tetragonal Zr8Ru3Zn [P4/mmm, tetragonal] by PBEsol => elastic constant C33 175.3 GPa, elastic constant C44 66.76 GPa, Poisson's ratio (Hill average) 0.311, longitudinal speed of sound in a polycrystal 5.164 km/s, transverse speed of sound in a polycrystal 2.707 km/s, elastic Debye temperature 339.1 K
monoclinic Ca2LaAgTe4 [P2/m, monoclinic] by r2SCAN with spin–orbit coupling => valence spin splitting 0.00 meV, valence spin splitting coefficient α 0.00 eV Å, conduction spin splitting 0.00 meV, conduction spin splitting coefficient α 0.00 eV Å
trigonal GdFe3(BO3)4 (gadolinium iron borate) [P3121, trigonal] by r2SCAN+U => net moment 0.00 μB per atom
ErGa3/β-Ga2O3 (001) by r2SCAN with HSE06 band edges (remark: this method failed its lab check; 4f levels left out) => electron barrier -0.04 eV, hole barrier 4.22 eV
KAlTe2 [I4/mcm], (110) surface, ending in half a plane of K over Te by r2SCAN+rVV10 => surface energy 0.30 J/m²
trigonal Ga6Al2N7P [P3m1, trigonal], As substituting for N (site 3 of 7), 14.3% As by rMS-RPBEl => density of states within about 0.4 eV of the Fermi level 0.076 states/eV per atom
trigonal AsS2 [P-3m1, trigonal] by HSE06+D3(BJ) => volume 18.8 Å³ per atom
Ca2Pd4InSn3 [P-4m2] by r2SCAN => field gradient Vzz (Ca) 0.71 ×10²¹ V/m², field gradient's asymmetry (Ca) 0.33, quadrupole coupling size (Ca) 0.703 MHz, highest NQR line (Ca) 0.149 MHz, field gradient Vzz (In) -4.44 ×10²¹ V/m², field gradient's asymmetry (In) 0.00